At the r2SCAN+rVV10 level, monoclinic C6H4N2S3 (space group No. 9) shows a band gap pressure coefficient of -40.0 meV/GPa, a calculated V(dE_g/dV) of 0.50 eV, a calculated V(∂E_g^dir/∂V) of 0.44 eV and a hydrostatic bulk modulus of 12.5 GPa. At the r2SCAN level, triclinic Ba2V2O7 (space group No. 2) shows a band gap pressure coefficient of 12.1 meV/GPa, a calculated V(dE_g/dV) of -0.54 eV, a calculated V(∂E_g^dir/∂V) of -0.19 eV and a hydrostatic bulk modulus of 44.6 GPa. According to r2SCAN+rVV10, monoclinic Sb3O2F5 (space group No. 13) has a band gap pressure coefficient of -58.3 meV/GPa, a calculated V(dE_g/dV) of 1.36 eV, a calculated V(∂E_g^dir/∂V) of 1.36 eV and a hydrostatic bulk modulus of 23.4 GPa. At the r2SCAN+rVV10 level, C10H15N3OS (space group P-1) shows a band gap pressure coefficient of -94.3 meV/GPa, a calculated V(dE_g/dV) of 1.08 eV, a calculated V(∂E_g^dir/∂V) of 0.48 eV and a hydrostatic bulk modulus of 11.4 GPa. At the r2SCAN+rVV10 level, Ba6ZrS8 (space group Fm-3m) shows a band gap pressure coefficient of -20.6 meV/GPa, a calculated V(dE_g/dV) of 0.93 eV, a calculated V(∂E_g^dir/∂V) of 0.93 eV and a hydrostatic bulk modulus of 45.1 GPa. According to r2SCAN, cubic Li2CuSb (space group No. 216) has a band gap pressure coefficient of 1.9 meV/GPa, a calculated V(dE_g/dV) of -0.11 eV, a calculated V(∂E_g^dir/∂V) of -5.76 eV and a hydrostatic bulk modulus of 57.3 GPa. At the r2SCAN+rVV10 level, monoclinic LaCuTeSe (space group No. 14) shows a band gap pressure coefficient of -24.9 meV/GPa, a calculated V(dE_g/dV) of 1.51 eV, a calculated V(∂E_g^dir/∂V) of 1.51 eV and a hydrostatic bulk modulus of 60.7 GPa. At the r2SCAN+rVV10 level, monoclinic LaSnTe3 (space group No. 12) shows a band gap pressure coefficient of -144 meV/GPa, a calculated V(dE_g/dV) of 4.83 eV, a calculated V(∂E_g^dir/∂V) of 4.81 eV and a hydrostatic bulk modulus of 33.6 GPa.